First-principles data

β-MgMoO4, oxygen self-interstitial (O_i), in the growth regime where the defect forms most readily by r2SCAN with HSE06 band edges (remark: further charges may be stable) -> formation energy for EF in the middle of the band gap 2.71 eV